Compound  Symmetry  Method  Effective density of states in the valence band at 300 K [per cm³]  Energy separation to the next valence band of the same spin [eV]  Splitting between the highest spin-up and highest spin-down valence states [eV]
NpCaNa₂Cl₈  P2/m, no. 10  r2SCAN+rVV10  5.4e+20  0.00  0.15
PuCl₃  P6₃/m, no. 176  r2SCAN  1.1e+21  0.03  1.82
AmFr₄O₄  C2/m, no. 12  r2SCAN+rVV10  1.7e+20  0.79  1.79
C₁₄H₁₈Cl₄MoN₂  C2/m, no. 12  r2SCAN+rVV10  3.3e+20  0.01  1.32
Ag₃MgAs₂O₈  P1, no. 1  r2SCAN  8.1e+20  0.08  0.03
CrKSe₂  R-3m, no. 166  r2SCAN  7.7e+19  0.00  0.12
VBeLa₃S₇  P6₃, no. 173  r2SCAN  1.8e+20  0.03  0.30
ZrPu₄O₁₀  R-3m, no. 166  r2SCAN  1.8e+20  0.30  0.22
NpPbTl₂F₈  I-4m2, no. 119  r2SCAN  1.3e+20  0.05  0.80
VZnFrP₆O₁₈  P1, no. 1  r2SCAN+U  7.2e+20  0.02  1.15
CsCuMnCl5  C2/c  r2SCAN+U+rVV10  6.2e+19  0.18  0.69
Mo₂O₁₃P₃  Cc, no. 9  r2SCAN+U  5.4e+20  0.00  1.05